First-principles data

KAgBr<sub>6</sub> [P-1] by r²SCAN+rVV10 → E<sub>hull</sub> 82 meV atom⁻¹, cohesive energy 2.18 eV/atom, crystallographic density D<sub>x</sub> 3.91 g cm⁻³
Sr3Zn7Ga4 [C2/m] by DFT (r2SCAN) → bandwidth of hyperbolic dispersion 0.00 eV, mean imaginary part of the interband dielectric function from 800 to 2500 nm 46